Calculations on SrNiBN [P4/nmm] with r2SCAN yield an electric field gradient Vzz at Sr of 5.19 ×10²¹ V/m², a strontium electric field gradient (EFG) asymmetry parameter of 0.00, a magnitude of CQ(Sr) of 38.3 MHz, a position of the highest-frequency peak in the strontium NQR spectrum of 6.38 MHz, an electric field gradient Vzz at Ni of 2.41 ×10²¹ V/m² and a nickel electric field gradient (EFG) asymmetry parameter of 0.00.